Computed values

[r²SCAN+D4] Sb10Te3 (space group R-3m): magnetic moment = 0.00 μB/formula unit
[r²SCAN+U] Fe6OF11 (space group P1): magnetic moment = 1.00 μB/formula unit